Simulation summary

r2SCAN meta-GGA gives Au3Ag7 (C2/m) a volume of the unit cell of 346.8 Å³ and a number of formula units Z of 2.
HSE06 hybrid DFT gives Sr2ThCu2S5 (C2/m) a unit cell volume of 452.7 Å³, a number of atoms in the cell of 20 and a volume per atom of 22.64 Å³.
MACE-MPA-0 (machine-learned potential) predicts that LaCuCoP2 (I-4m2) (remark: doubtful: it relaxed to a cell whose proportions differ from the given one's by over 8%) has a cell volume of 163.8 Å³ and a number of atoms in the cell of 10.
r2SCAN meta-GGA gives Si4Ge3Sn (Pmm2) a volume of the conventional unit cell (8 atoms) of 181.4 Å³ and a volume per atom of 22.68 Å³.
PET-OMat-S (machine-learned potential) gives MgHgZnCdS4 (Cm) a unit cell volume of 383.1 Å³, a number of formula units Z of 2 and a volume per atom of 23.95 Å³.
DFT (PBEsol) predicts that La2YNi (P4mm) has a unit cell volume of 106.6 Å³, a number of formula units Z of 1 and a volume per atom of 26.64 Å³.
DFT (PBEsol) predicts that TaNbW8Mo2 (Cm) (remark: doubtful: it relaxed to a cell whose proportions differ from the given one's by over 8%) has a conventional cell volume of 381.1 Å³ and a number of atoms in the cell of 24.
r2SCAN meta-GGA predicts that Ac2MnPuS6 (R-3) has a unit cell volume (hexagonal axes, Z = 3) of 753.9 Å³ and a volume per atom of 25.13 Å³.
r2SCAN+U gives Co6OF11 (P1) a volume of the conventional unit cell (Z = 1) of 206.5 Å³ and a volume per atom of 11.47 Å³.
EAM (force field) predicts that Mg4Co (I4/m) has a volume of the unit cell (10 atoms) of 203.3 Å³.
MACE-MPA-0 (machine-learned potential) gives Rh4InSn6 (I-42m) a cell volume of 470.0 Å³, a number of formula units Z of 2 and a volume per atom of 21.36 Å³.
MACE-MPA-0 (machine-learned potential) gives Fe2CoNi4 (I4/mmm) a cell volume (14 atoms) of 157.8 Å³.